At the r2SCAN with HSE06's opening level, SiO2(amorphous)/HfO2(largely crystalline) with a layer of 75% Ba–25% Lu mixed oxide (remark: a learned potential made the glass) shows a calculated slab energy gap (Ec − Ev) of 4.782 eV.
At the r2SCAN with HSE06's opening level, amorphous SiO2/largely crystalline HfO2 with an oxide layer of Dy, at 3.6×10¹⁴ cations/cm² (remark: a learned potential made the glass; this method failed its lab check; 4f levels left out) shows a calculated slab energy gap (Ec − Ev) of 4.976 eV.